Calculated properties

zinc-blende AlP, -4.5% (001) biaxial strain, out-of-plane dimension fixed by PET-MAD-S 1.6 (machine-learned potential) → E(ε) − E(0) 52.65 meV/atom, ⟨σ∥⟩ (tension positive) -10.12 GPa
2H graphite (C), sheared by +1.5% between the [1-100] and [11-20] axes by LDA → E(ε) − E(0) 2.242 meV/atom, shear stress σs 6.176 GPa
In2TeS in Fmmm, +1.6% biaxial strain in the (001) plane, other dimensions held by GGA-PBEsol → E(ε) − E(0) 2.353 meV/atom, ⟨σ∥⟩ (tension positive) 1.098 GPa
B1 CaO, +1.6% [111] uniaxial strain, lateral dimensions fixed by rigid-ion Morse (force field) → E(ε) − E(0) 1.940 meV/atom, uniaxial normal stress (compression negative) 2.838 GPa
AsNbSi in P4/nmm, #129, (001) plane strained biaxially by -2.4% by PET-OMat-S (machine-learned potential) → E(ε) − E(0) 19.54 meV/atom, ⟨σ∥⟩ (tension positive) -8.463 GPa
zinc-blende AsGa in F-43m, #216, -1% uniaxial strain parallel to [110] by GGA-PBE → E(ε) − E(0) 0.856 meV/atom, uniaxial normal stress (compression negative) -1.063 GPa
H-phase AlCTi2, (0001) plane strained biaxially by +1.5% by SevenNet-l3i5 (machine-learned potential) → E(ε) − E(0) 5.473 meV/atom, ⟨σ∥⟩ (tension positive) 4.070 GPa
alpha-quartz O2Si, (0001) plane strained biaxially by -1.2% by GGA-PBEsol → E(ε) − E(0) 1.329 meV/atom, ⟨σ∥⟩ (tension positive) -0.987 GPa
Cr3Si-type Nb3Sb, -3.6% [001] uniaxial strain, lateral dimensions fixed by GGA-PBE → E(ε) − E(0) 26.15 meV/atom, uniaxial normal stress (compression negative) -13.05 GPa
BaF3Li in Pm-3m, #221, +2% uniaxial strain parallel to [001] by GGA-PBEsol → E(ε) − E(0) 1.453 meV/atom, uniaxial normal stress (compression negative) 2.217 GPa
MgSe2Zn in R-3m, #166, sheared by +1.12% between the [11-20] and [0001] axes by GGA-PBEsol → E(ε) − E(0) 0.249 meV/atom, shear stress σs 0.369 GPa
GeSn in C2/m, #12, (001) plane strained biaxially by +1.5% by GFN1-xTB (tight binding) → E(ε) − E(0) 5.917 meV/atom, ⟨σ∥⟩ (tension positive) 3.053 GPa